First-principles data

| Compound | Symmetry | Method | Nearest-neighbour P–S distance [angstrom] | Nearest-neighbour P–Se distance [angstrom] | Nearest-neighbour Au–S distance [angstrom] | Nearest-neighbour Cs–S distance [angstrom] |
|---|---|---|---|---|---|---|
| AuCsPSeS$_{2}$ | C2/m | r2SCAN+rVV10 | 2.07 | 2.14 | 2.30 | 3.60 |